crystal	case	theory	remark	result
amorphous ZrO2	interstitial O, mean over sites	hybrid DFT (HSE06)	this method missed its lab check; a learned potential made the glass; only 1 of 6 sites gave a value	vertical level above valence band (charge -1 to 0) -0.01 eV; vertical level below conduction band (charge -1 to 0) 5.27 eV
a-LaAlO3	bismuth substituting for lanthanum, avg. over sites	hybrid DFT (HSE06)	this method missed its lab check; a learned potential made the glass	vertical level above valence band (charge +1 to 0) 2.06 eV; vertical level below conduction band (charge +1 to 0) 3.24 eV; vertical level above valence band (charge -1 to 0) 2.17 eV; vertical level below conduction band (charge -1 to 0) 3.10 eV
a-Si2N2O	europium substituting for silicon, avg. over sites	hybrid DFT (HSE06)	this method missed its lab check in oxides; a learned potential made the glass; only 1 of 6 sites gave a value	vertical level above valence band (charge 0 to -1) 2.49 eV; vertical level below conduction band (charge 0 to -1) 2.65 eV; vertical level above valence band (charge -1 to 0) 0.57 eV; vertical level below conduction band (charge -1 to 0) 4.56 eV
a-Al3NO3	phosphorus substituting for aluminum, avg. over sites	hybrid DFT (HSE06)	this method missed its lab check in oxides; a learned potential made the glass	vertical level above valence band (charge +1 to +2) 0.10 eV; vertical level below conduction band (charge +1 to +2) 4.47 eV; vertical level above valence band (charge +1 to 0) 4.04 eV; vertical level below conduction band (charge +1 to 0) 0.53 eV; vertical level above valence band (charge 0 to +1) 0.14 eV; vertical level below conduction band (charge 0 to +1) 4.44 eV
amorphous Ta2O5	V on Ta's site, mean over sites	hybrid DFT (HSE06)	this method missed its lab check; a learned potential made the glass; only 1 of 6 sites gave a value	vertical level above valence band (charge 0 to +1) -0.18 eV; vertical level below conduction band (charge 0 to +1) 4.97 eV
a-AlN	interstitial silver, avg. over sites	hybrid DFT (HSE06)	this method missed its lab check in oxides; a learned potential made the glass; only 3 of 6 sites gave a value; often inside a band	vertical level above valence band (charge +1 to +2) -0.54 eV; vertical level below conduction band (charge +1 to +2) 4.05 eV
a-Si3N4	gold substituting for silicon, avg. over sites	hybrid DFT (HSE06)	this method missed its lab check in oxides; a learned potential made the glass; only 3 of 6 sites gave a value	vertical level above valence band (charge -1 to 0) 0.35 eV; vertical level below conduction band (charge -1 to 0) 4.00 eV
a-SiO2	beryllium substituting for silicon, avg. over sites	hybrid DFT (HSE06)	this method missed its lab check; a learned potential made the glass; HSE06 spreads holes too much in silica; often inside a band	vertical level above valence band (charge 0 to -1) 7.03 eV; vertical level below conduction band (charge 0 to -1) 0.46 eV
amorphous La2Si2O7	Ca on La's site, mean over sites	hybrid DFT (HSE06)	this method missed its lab check; a learned potential made the glass; only 3 of 6 sites gave a value	vertical level above valence band (charge 0 to -1) 3.28 eV; vertical level below conduction band (charge 0 to -1) 2.46 eV
a-TiO2	barium substituting for titanium, avg. over sites	hybrid DFT (HSE06)	this method missed its lab check; a learned potential made the glass	vertical level above valence band (charge -1 to -2) 2.86 eV; vertical level below conduction band (charge -1 to -2) 1.38 eV